Simulation summary

Calculations on trigonal Ge2 Te3 (P3̄, no. 147) with r2SCANh yield a unit cell volume (40 atoms) of 1617 Å³.

With DFT-PBEsol, we obtain for orthorhombic Cu2 Ta1 (Cmcm, no. 63) a unit-cell volume of 163.2 Å³ and a number of atoms in the cell of 12.

With DFT-r2SCAN, we obtain for cubic Ca3 Mg1 N1 (Pm3̄m, no. 221) a unit cell volume of 125.0 Å³, a number of formula units Z of 1 and a volume per atom of 25.00 Å³.

Calculations on Ta2SiGe3 (Amm2) with PET-OMat-S (machine-learned potential) yield a volume of the conventional unit cell (12 atoms) of 192.6 Å³ and a volume per atom of 16.05 Å³.